{"compound": "C8H6ClFO3", "space_group": "P21, monoclinic", "method": "r²SCAN+rVV10", "heat of formation [eV/atom]": -0.47}
{"compound": "CoPd3Y4", "space_group": "P4/mmm, tetragonal", "method": "r²SCAN", "worst-axis resistivity scaling figure of merit ρ0 × λ [×10⁻¹⁶ Ω m²]": 29.3}
{"compound": "B2CoFeHf", "space_group": "I-4m2, tetragonal", "method": "r²SCAN", "magnetic moment at the Fe site [μ_B]": 2.20, "magnetic moment at the Co site [μ_B]": 0.99, "magnetic moment at the B site [μ_B]": -0.04}
{"compound": "Cd2Cl9Cs3Pu", "space_group": "P-3m1, trigonal", "method": "r²SCAN+U", "NN Cd–Cl separation [Å]": 2.64, "NN Pu–Cl separation [Å]": 2.78, "NN Cs–Cl separation [Å]": 3.74}